Simulation summary

formula, symmetry, case, theory, remark, result
Cu2GeHgSe2Te2, "C2, #5", -, r²SCAN, -, D(E) averaged from about 0.4 eV below to about 0.4 eV above E_F 0.117 states/eV per atom
IrNbTa2, "P4_2/mmc, #131", "neutral vacant iridium site (VIr), 32 atoms per supercell", r²SCAN, -, D(E) averaged from about 0.4 eV below to about 0.4 eV above E_F 0.683 states/eV per atom
Mo11W, "Immm, #71", -, PBEsol, -, D(E) averaged from about 0.4 eV below to about 0.4 eV above E_F 0.644 states/eV per atom
CoPtRu6Si8, "Pm, #6", -, r²SCAN, -, D(E) averaged from about 0.4 eV below to about 0.4 eV above E_F 0.474 states/eV per atom; spin polarization near the Fermi level -9.77 %; largest local magnetic moment (spin contribution) 0.747 μB
Br2Cl2CuInTl, "Cmcm, #63", -, SG4, -, D(E) averaged from about 0.4 eV below to about 0.4 eV above E_F 0.428 states/eV per atom
CoNiTi4, "Cmmm, #65", -, HSE06, "doubtful: a missing or small moment may come from starting with too little spin, or none", D(E) averaged from about 0.4 eV below to about 0.4 eV above E_F 0.533 states/eV per atom; mixing energy relative to Ti2Co and Ti2Ni in the I4/mmm structure 118.3 meV atom⁻¹
BaLuO8P2, "P-3m1, #164", -, r2SCAN+SOC, -, D(E) averaged from about 0.4 eV below to about 0.4 eV above E_F 0.814 states/eV per atom
Ti10ON, P-1, -, LDA, -, D(E) averaged from about 0.4 eV below to about 0.4 eV above E_F 0.940 states/eV per atom